First-principles data

- chromium monosilicide/silicon(111) stack, with Mo segregated at the interface: r²SCAN specific interfacial energy 0.63 J m-2
- Nb₂AlC/O-terminated diamond(111) stack: r²SCAN specific interfacial energy -4.45 J m-2
- Ir on InGaP2(001): r²SCAN specific interfacial energy 0.46 J m-2
- barium/cadmium sulfide (0001̄) stack: r²SCAN specific interfacial energy -4.83 J m-2
- zirconium tritelluride/germanium(100) stack: r²SCAN specific interfacial energy 0.57 J m-2
- VB on β-Ga2O3(100): r²SCAN specific interfacial energy 1.10 J m-2
- gadolinium monosilicide/silicon(100) stack, with S segregated at the interface: r²SCAN specific interfacial energy 0.42 J m-2
- titanium monosilicide/silicon(111) stack, with Ga segregated at the interface: r²SCAN specific interfacial energy 1.25 J m-2
- CaPb3 on diamond(001): r²SCAN specific interfacial energy 4.05 J m-2
- tantalum hemicarbide/c-BN(001) stack: r²SCAN specific interfacial energy 3.62 J m-2
- HfRh/aluminum nitride (0001̄) stack: r²SCAN specific interfacial energy 1.66 J m-2
- RhSn₂/gallium nitride (0001̄) stack: r²SCAN specific interfacial energy 1.50 J m-2